Computed values

Compound	Symmetry	Case	Functional	Remark	Result	experimental value
Ir2AuBe3	#123	-	r2SCAN meta-GGA	-	energy above hull 0.0 meV/atom; cohesive energy 5.36 eV/atom; states at Fermi level 0.17 per eV per atom; unenhanced Sommerfeld coefficient 2.46 mJ/(mol K²); density 14.69 g/cm³; formation energy with spin-orbit coupling -0.511 eV/atom	-
NiBiNO	#129	-	PBEsol+DMFT	-	electronic heat capacity coefficient γ 2.000 mJ/(mol K²)	-
ZrPt	#221	-	r2SCAN meta-GGA	-	energy above hull 231 meV/atom; cohesive energy 6.66 eV/atom; states at Fermi level 0.94 per eV per atom; unenhanced Sommerfeld coefficient 4.46 mJ/(mol K²); density 12.74 g/cm³; formation energy with spin-orbit coupling -0.959 eV/atom	ZrPt (Cmcm): formation enthalpy -190 kJ/mol
amorphous Si82B18 oxynitride with 31% N	-	-	r2SCAN+rVV10	a learned potential made the glass	vibrational entropy at 300 K 1.46 k_B per atom; zero-point energy 111 meV/atom	-
NiZn4	#87	-	r2SCAN meta-GGA	-	energy above hull 49 meV/atom; cohesive energy 2.25 eV/atom; states at Fermi level 0.23 per eV per atom; unenhanced Sommerfeld coefficient 2.70 mJ/(mol K²); density 8.28 g/cm³	-
AgAuZn3	#63	-	r2SCAN meta-GGA	-	energy above hull 65 meV/atom; cohesive energy 2.22 eV/atom; states at Fermi level 0.26 per eV per atom; unenhanced Sommerfeld coefficient 3.05 mJ/(mol K²); density 10.22 g/cm³; formation energy with spin-orbit coupling -0.087 eV/atom	-
La7Pd17P12	C2/m	-	r2SCAN meta-GGA	-	energy above hull 18 meV/atom; cohesive energy 4.91 eV/atom; states at Fermi level 0.47 per eV per atom; unenhanced Sommerfeld coefficient 40.3 mJ/(mol K²); density 8.15 g/cm³	-
RhZn2Al6	P-62m	(10-10) surface, 6.1 Å film	PBEsol+DMFT	-	electronic heat capacity coefficient γ 6.696 mJ/(mol K²)	-
HfNbPtS6	#156	-	PBEsol+DMFT	-	electronic heat capacity coefficient γ 7.407 mJ/(mol K²)	-
Cu2Au3Zn2	#12	-	r2SCAN meta-GGA	-	energy above hull 58 meV/atom; cohesive energy 3.10 eV/atom; states at Fermi level 0.25 per eV per atom; unenhanced Sommerfeld coefficient 4.06 mJ/(mol K²); density 13.28 g/cm³; formation energy with spin-orbit coupling -0.106 eV/atom	-
Hf2Fe	Fd-3m	-	r2SCAN meta-GGA	-	energy above hull 81 meV/atom; states at Fermi level 0.63 per eV per atom; unenhanced Sommerfeld coefficient 4.47 mJ/(mol K²); density 12.52 g/cm³; formation energy with spin-orbit coupling -0.056 eV/atom	-
Hf2Ni2Sn	Cmmm	-	r2SCAN meta-GGA	-	energy above hull 75 meV/atom; cohesive energy 5.59 eV/atom; states at Fermi level 0.49 per eV per atom; unenhanced Sommerfeld coefficient 5.80 mJ/(mol K²); density 11.46 g/cm³; formation energy with spin-orbit coupling -0.536 eV/atom	-